Ca4Pd in Pm-3m | r2SCAN | conventional cell volume (Z = 1): 184.0 Å³ | volume per atom: 36.79 Å³
KBC5 in Amm2 | HSE06 | conventional cell volume: 178.2 Å³ | number of atoms in the cell: 14
eta-Ta2N3 in Pnma | PET-OMAD-S (machine-learned potential) | conventional cell volume: 196.1 Å³ | number of formula units Z: 4
ScVC2 in P63/mmc | PBE | conventional cell volume: 85.76 Å³ | number of formula units Z: 2